tetragonal intermetallic BaCuZnGa2 (I-4m2, tetragonal) / r2SCAN (remark: metallic, and in good metals electrons carry most of the heat) / ratio of bulk modulus to shear modulus 2.68 / longitudinal elastic wave velocity (vl) 3.58 km/s / shear sound velocity 1.79 km/s / Debye-averaged speed of sound 2.00 km/s / Debye temperature 215 K / glass limit of κ_lat 0.52 W/(m·K)
orthorhombic RuTa2O7F (Cmmm, orthorhombic) / r2SCAN / ratio of bulk modulus to shear modulus 1.96 / longitudinal elastic wave velocity (vl) 7.26 km/s / shear sound velocity 4.00 km/s / Debye-averaged speed of sound 4.46 km/s / Debye temperature 584 K / glass limit of κ_lat 1.6 W/(m·K)
C4H11GaN2S2 (P21/c) / r2SCAN+rVV10 / ratio of bulk modulus to shear modulus 2.47 / longitudinal elastic wave velocity (vl) 4.09 km/s / shear sound velocity 2.10 km/s / Debye-averaged speed of sound 2.35 km/s / Debye temperature 328 K / glass limit of κ_lat 1.0 W/(m·K)
V6PtAu (Pm-3) / r2SCAN (remark: metallic, and in good metals electrons carry most of the heat) / ratio of bulk modulus to shear modulus 1.81 / longitudinal elastic wave velocity (vl) 5.57 km/s / shear sound velocity 3.14 km/s / Debye-averaged speed of sound 3.49 km/s / Debye temperature 430 K / glass limit of κ_lat 1.1 W/(m·K)
Sr2CaSe3 (P-3m1) / r2SCAN+rVV10 / ratio of bulk modulus to shear modulus 1.50 / longitudinal elastic wave velocity (vl) 4.61 km/s / shear sound velocity 2.74 km/s / Debye-averaged speed of sound 3.03 km/s / Debye temperature 294 K / glass limit of κ_lat 0.60 W/(m·K)
tetragonal intermetallic Sr2CaMg2 (P4/mbm, tetragonal) / r2SCAN (remark: metallic, and in good metals electrons carry most of the heat) / ratio of bulk modulus to shear modulus 2.29 / longitudinal elastic wave velocity (vl) 3.80 km/s / shear sound velocity 2.00 km/s / Debye-averaged speed of sound 2.23 km/s / Debye temperature 194 K / glass limit of κ_lat 0.37 W/(m·K)
orthorhombic barium ruthenium oxide (BaRu2O6) (Pbam, orthorhombic) / r2SCAN / ratio of bulk modulus to shear modulus 1.92 / longitudinal elastic wave velocity (vl) 6.30 km/s / shear sound velocity 3.49 km/s / Debye-averaged speed of sound 3.89 km/s / Debye temperature 493 K / glass limit of κ_lat 1.3 W/(m·K)
tetragonal intermetallic La2Cu3AgGa4 (P-4m2, tetragonal) / r2SCAN (remark: metallic, and in good metals electrons carry most of the heat) / ratio of bulk modulus to shear modulus 2.47 / longitudinal elastic wave velocity (vl) 4.32 km/s / shear sound velocity 2.21 km/s / Debye-averaged speed of sound 2.48 km/s / Debye temperature 277 K / glass limit of κ_lat 0.68 W/(m·K)